Simulation summary

When CuMn2As2O8 [P-1, #2] is calculated with r²SCAN+rVV10 (remark: other calculations of this phase find no net moment), the net magnetic moment is 11.00 μB per formula unit. We ran PBEsol on Eu2In6Cd [P-3m1, #164] (remark: another spin order may be lower) and found that its total spin moment per formula unit is 14.03 μB. When ScAl3N4 [Amm2, #38] is calculated with r²SCAN+rVV10, the magnetic moment per formula unit is 0.00 μB. We ran r2SCAN on ZrTi2Si [Cmcm] and found that its total moment μ_tot is 0.00 μB per formula unit. We ran r²SCAN+rVV10 on BeSn2F6 [C2, #5] and found that its total spin moment is 0.00 μB/formula unit. When NpHBr2 [P63/mmc] is calculated with r²SCAN+rVV10, the magnetic moment is 0.00 μB/formula unit. We ran SCAN on Li2BaCrO4 [I-42m, #121] (remark: another spin order may be lower) and found that its total spin moment is 2.0 μB per formula unit. When Pd5C3Bi [C2, #5] is calculated with r2SCAN, the total magnetic moment per formula unit is 0.00 μB. We ran sX-LDA on HfZrMoTiO8 [P222, #16] (remark: another spin order may be lower) and found that its magnetic moment per formula unit is 2.00 μB. When Mg4MnPd5 [P4/mmm, #123] is calculated with r2SCAN (remark: not the ground state), the total magnetization per formula unit is 4.58 μB. We ran optB86b-vdW on CaSn2P2 [P63/mmc, #194] and found that its net magnetic moment is 0.00 μB per formula unit. We ran r²SCAN+SOC on NpAsS [P4/nmm, #129] (remark: another spin order may be lower) and found that its magnetic moment is 3.57 μB/formula unit. When PbB4O7 [Pmn21, #31] is calculated with HSE06, the magnetic moment per formula unit is 0.00 μB. When TiBrI2 [Ama2] is calculated with HSE06+D3(BJ) (remark: another spin order may be lower), the total magnetization per formula unit is 1.0 μB. We ran r2SCAN on Ra5Ac [Cmmm, #65] and found that its total magnetization per formula unit is 0.00 μB. We ran r2SCAN on CsZnVO4 [Pna21, #33] and found that its total magnetic moment per formula unit is 0.00 μB. When YFe3 [R-3m, #166] is calculated with revPBE+D3, the total magnetization per formula unit is 5.19 μB. We ran r2SCAN on ThCo3 [Pnma, #62] and found that its net moment per formula unit is 3.79 μB. When MnGe2 [I4/mcm] is calculated with PBEsol (remark: other calculations of this phase find no net moment), the magnetic moment per formula unit is 1.36 μB. When Ca2AuN [Cmcm, #63] is calculated with r2SCAN, the magnetic moment is 0.00 μB/formula unit. We ran r2SCAN on Cd3Al7B12 [P3m1, #156] and found that its magnetic moment per formula unit is 0.00 μB. When Co3Cu3Sn2 [R-3m, #166] is calculated with PBE (remark: another spin order may be lower), the magnetic moment per formula unit is 3.17 μB. We ran r²SCAN+rVV10 on RuSnSi2As5 [Cmce] and found that its total moment μ_tot is 0.00 μB per formula unit. When Hf4V2C3S3 [C2/c] is calculated with r2SCAN, the total magnetization per formula unit is 0.00 μB. When La5Ge2C2 [Pnma] is calculated with r²SCAN+rVV10, the magnetic moment is 0.00 μB per formula unit. We ran r2SCAN on LiCa3CuO6 [R-3c, #167] and found that its net moment per formula unit is 0.00 μB. We ran r2SCAN on Ba2NiThO6 [C2/m, #12] and found that its total magnetic moment per formula unit is 0.00 μB. We ran r²SCAN+rVV10 on B3AsP2 [Cmc21, #36] and found that its net magnetic moment is 0.00 μB per formula unit. When LiGaSi2 [Imm2, #44] is calculated with r2SCAN, the total magnetization per formula unit is 0.00 μB. We ran r²SCAN+rVV10 on Li3CdAsSe [R-3m, #166] and found that its net magnetic moment is 0.00 μB per formula unit. We ran r2SCAN on Fe2CoNiB4 [Pm, #6] (remark: doubtful; another spin order may be lower) and found that its total moment μ_tot is 2.32 μB per formula unit. We ran r2SCAN on ZrGaSi2 [Pmma, #51] and found that its total magnetization per formula unit is 0.00 μB.